Simulation summary

## intermetallic Au2Ag3 (space group P2/m)
EAM (force field) results
unit cell volume (10 atoms): 168.1 Å³

## zircon-type cerium(IV) silicate
r²SCAN results
unit cell volume: 305.0 Å³
number of formula units Z: 4

## intermetallic Ni2CuZn4 (space group I4/mmm)
HSE results
unit cell volume: 189.8 Å³
number of formula units Z: 2
volume per atom: 13.55 Å³

## indium gallium arsenide (In2GaAs3) (space group Immm)
GGA-PBEsol results
unit cell volume (12 atoms): 255.8 Å³